Computed values

We ran EAM (force field) on W7Cu in C2/m and found that its conventional cell volume (Z = 2) is 250.3 Å³. When CuMn$_2$Br$_5$ in Cm is calculated with r2SCAN+U+rVV10, the unit cell volume (Z = 2) is 501.6 Å³. When Al$_2$PBi in I$\bar{4}$2d is calculated with HSE06, the volume of the conventional unit cell is 407.4 Å³ and the number of formula units Z is 4. We ran r²SCAN on LaSCl in P4/nmm and found that its unit cell volume (6 atoms) is 143.2 Å³. We ran HISS on Sr$_2$PtAl in R3m and found that its unit cell volume (hexagonal axes) is 412.9 Å³ and its number of atoms in the cell is 12. We ran PBEsol on awaruite (FeNi$_3$) and found that its unit cell volume is 42.44 Å³ and its number of formula units Z is 1. When Hf$_2$TeSeH$_2$Br$_2$ in Pm is calculated with HSE06+D3, the unit cell volume is 159.1 Å³ and the number of formula units Z is 1. When Zr$_3$Zn$_{17}$ in Im$\bar{3}$ is calculated with r²SCAN, the unit cell volume is 2526 Å³, the number of atoms in the cell is 160 and the volume per atom is 15.79 Å³. When Au$_2$O$_3$ in Fdd2 is calculated with vdW-DF-C09, the cell volume (40 atoms) is 522.2 Å³. We ran r²SCAN on Fe$_3$Ni$_{13}$ in Im$\bar{3}$m and found that its unit cell volume is 344.6 Å³ and its number of formula units Z is 2. We ran r²SCAN on Ba$_3$SnS$_4$ in Pmm2 and found that its volume of the conventional unit cell (Z = 1) is 250.9 Å³. When BeZn$_2$S$_2$Te in Imm2 is calculated with PBE, the unit cell volume is 251.2 Å³ and the number of formula units Z is 2. When BaLuCuS$_3$ in Cmcm is calculated with PET-MAD-S 1.6+D3(BJ) (machine-learned potential), the unit-cell volume is 524.6 Å³, the number of formula units Z is 4 and the volume per atom is 21.86 Å³. We ran MACE-MPA-0 (machine-learned potential) on TaNi$_6$Cd in P4/mmm and found that its unit cell volume is 101.5 Å³ and its number of formula units Z is 1. We ran r²SCAN on CoNiGeSi in Pmm2 and found that its unit cell volume is 47.44 Å³ and its number of atoms in the cell is 4. We ran PBEsol on CaLaRhCo in Amm2 and found that its volume of the conventional unit cell (8 atoms) is 181.1 Å³. We ran HSE06+D3(BJ) on C6H5IN2 in P-1 and found that its cell volume V is 371.6 Å³ and its number of atoms in the cell is 28. When Ni$_2$GeSe$_3$ in Imm2 is calculated with r²SCAN, the unit cell volume (Z = 2) is 244.6 Å³. We ran LDA on Sc$_3$PbC in Pm$\bar{3}$m and found that its cell volume is 88.49 Å³ and its number of formula units Z is 1. We ran r²SCAN on Ti$_6$BeTe$_2$ in P$\bar{6}$2m and found that its unit cell volume is 155.3 Å³ and its number of formula units Z is 1. We ran LDA on TiPt$_3$ in I4/mmm and found that its volume of the unit cell is 116.2 Å³ and its number of atoms in the cell is 8. We ran PBEsol on IrB$_2$ in Pmmn and found that its unit cell volume (6 atoms) is 56.40 Å³. When ZnFeGaO4 in Imma is calculated with r2SCAN+U, the cell volume V (28 atoms) is 295.7 Å³. We ran PET-OMat-S (machine-learned potential) on Si$_4$GeSn$_3$ in Cm and found that its unit-cell volume is 419.6 Å³, its number of formula units Z is 2 and its volume per atom is 26.22 Å³. When Al$_4$SnO$_8$ in C2/m is calculated with r²SCAN, the unit-cell volume (26 atoms) is 274.0 Å³ and the volume per atom is 10.54 Å³. We ran PBE+D3(BJ) on alpha-ZrNI in Pmmn and found that its volume of the conventional unit cell is 143.4 Å³ and its number of atoms in the cell is 6. We ran HSE06 on Zn$_2$GeSe$_4$ in I$\bar{4}$2m and found that its volume of the unit cell is 349.4 Å³ and its number of formula units Z is 2. We ran PET-OMAD-S (machine-learned potential) on PbZrNAs in P3m1 and found that its volume of the unit cell is 86.26 Å³ and its number of formula units Z is 1. When SrCa$_2$N$_2$ in P$\bar{3}$m1 is calculated with r²SCAN, the cell volume is 92.91 Å³ and the number of formula units Z is 1. We ran r2SCAN+rVV10 on PtSnS$_4$ in P$\bar{3}$m1 and found that its cell volume V (6 atoms) is 125.8 Å³. We ran PBE on WVSiN in Pmm2 (remark: doubtful) and found that its unit cell volume is 49.20 Å³ and its number of atoms in the cell is 4. When IrAl$_7$ in Cmmm is calculated with r²SCAN, the unit-cell volume is 240.3 Å³, the number of atoms in the cell is 16 and the volume per atom is 15.02 Å³.